DFT results

crystal & system & method & remark & result \\
\hline
non-crystalline O$_{0.6667}$Hf$_{0.3333}$ & chlorine-on-oxygen substitution ($\mathrm{Cl_{O}}$), site mean, ε$_{F}$ = ε$_{VBM}$, chemical potentials taken from the total energies of the Cl$_{2}$ and O$_{2}$ molecules & HSE & this method failed its lab check; a learned potential made the glass & formation energy (charge +1) -0.17 eV \\
non-crystalline N-Si (42.9 at.% Si, balance N) & lanthanum-on-silicon substitution ($\mathrm{La_{Si}}$), site average, Fermi energy at the valence band edge, referenced to double hexagonal close-packed La and elemental Si & r²SCAN & the same calculation in HSE06 failed its lab check in oxides; a learned potential made the glass & formation energy (charge 0) 3.01 eV; formation energy (charge -1) 3.33 eV \\
non-crystalline O$_{0.6667}$Ge$_{0.3333}$ & fluorine at an interstitial site ($\mathrm{F_{i}}$), average over sites, Fermi level at the valence band maximum, referenced to the F$_{2}$ molecule & HSE & this method failed its lab check; a learned potential made the glass & formation energy (charge 0) -0.34 eV; formation energy (charge -1) 1.48 eV \\
amorphous Sc2O3 & interstitial Ag, mean over sites, Fermi level at the valence band's top, against fcc Ag & r²SCAN & the same calculation in HSE06 failed its lab check; a learned potential made the glass & formation energy (charge +3) -0.67 eV; formation energy (charge +2) 0.03 eV; formation energy (charge +1) 0.51 eV; formation energy (charge 0) 3.99 eV; formation energy (charge -1) 7.05 eV \\
amorphous Ta2O5 & interstitial Na, mean over sites, Fermi level at the valence band's top, against bcc Na & r²SCAN & the same calculation in HSE06 failed its lab check; a learned potential made the glass & formation energy (charge +1) -4.77 eV; formation energy (charge 0) -1.06 eV \\
non-crystalline O$_{0.5714}$Al$_{0.2857}$Mg$_{0.1429}$ & rhodium-on-magnesium substitution ($\mathrm{Rh_{Mg}}$), site-averaged, E$_{F}$ at VBM, μ from fcc Rh and hcp Mg & r²SCAN & the same calculation in HSE06 failed its lab check; a learned potential made the glass & formation energy (charge +2) 4.14 eV; formation energy (charge +1) 4.25 eV; formation energy (charge 0) 6.00 eV; formation energy (charge -1) 8.93 eV \\
non-crystalline O$_{0.6364}$Zr$_{0.1818}$Al$_{0.1818}$ & vacant oxygen site ($\mathrm{Va_{O}}$), average over sites, Fermi level at the valence band maximum, referenced to the O$_{2}$ molecule & HSE & this method failed its lab check; a learned potential made the glass & formation energy (charge +2) -2.00 eV; formation energy (charge +1) 2.01 eV; formation energy (charge 0) 6.04 eV; formation energy (charge -1) 10.80 eV; formation energy (charge -2) 15.63 eV \\